First-principles data

formula, symmetry, system, theory, remark, result
CaAu6Al, "P4/mmm, No. 123", -, r²SCAN, -, ΔE_f -0.40 eV per atom
Ru2B3 on AlN(000-1), -, -, r²SCAN with HSE06 band edges, this method failed its lab check, n-type barrier height 2.57 eV; p-type barrier height 3.03 eV
Ti2Ir3Rh3, "P-6m2, No. 187", "substitutional vanadium impurity at the Ti site (site 2 of 2), 1 in 6", GGA-PBEsol, -, substitution energy E_sub 0.80 eV
Ag0.125Cu0.875GaSe2, "I-42d, No. 122", random solid solution, HSE, -, calculated energy band gap 1.33 eV
C18H26CuN4O4, "P-1, No. 2", -, r²SCAN+rVV10, -, volume magnetization μ_0M 0.026 T
VMo8, "I4/mmm, No. 139", "(110) face, 13.2 Å film", GGA-PBEsol, -, work function 4.63 eV
La2Pd3ZnGe4, "P-4m2, No. 115", -, r²SCAN, -, R at λ = 450 nm 45 %; R at λ = 550 nm 48 %; R at λ = 633 nm 46 %; R at λ = 650 nm 46 %
SrRhV2O8, "P-3m1, No. 164", -, HSE, -, highest Rh on-site moment magnitude within atom-centered spheres 0.55 Bohr magnetons
SrCaSn, "P21/m, No. 11", -, r²SCAN, -, calculated E_g^dir (with SOC) 0.52 eV
CdO, "I4/mcm, No. 140", -, r²SCAN+SOC, -, spin splitting of the valence band 0.00 meV; valence-band spin-splitting coefficient α 0.00 eV Å; conduction-band spin splitting 0.00 meV; spin-splitting coefficient α_CB 0.00 eV Å
Rb3Ni2PaO6, C2/m, -, r²SCAN+U, -, first-neighbor distance r(Ni–O) 2.18 Å; first-neighbor distance r(Pa–O) 2.20 Å; first-neighbor distance r(Rb–O) 2.79 Å
vanadium nitride (001) (rock salt type)/rhodium(001) interface, -, -, r²SCAN+rVV10, -, ideal work of separation (W_sep) 3.08 J m⁻²; W_adh (upper limit 2 × metal surface energy) 3.08 J m⁻²; Young–Dupré contact angle 90 degrees; interfacial separation 1.82 Å
Ca4IrGa, "C2/c, No. 15", "(11-1) face, terminated by Ca over Ca and Ir", r²SCAN, -, work function 2.80 eV
Mg4ZnSe5, "R3m, No. 160", at 6 GPa, r²SCAN, -, relative volume change -9.054 %
CuAl3As2Se2, P-4m2, at 300 K, r²SCAN, -, a-axis lattice thermal conductivity 12 W m-1 K-1; lattice thermal conductivity along [010] 12 W m-1 K-1; κ_L along c 5.6 W m-1 K-1
Hg2Zn3S2Te3, "Imm2, No. 44", +2% uniaxial strain along [100], r²SCAN, -, calculated energy band gap 0.38 eV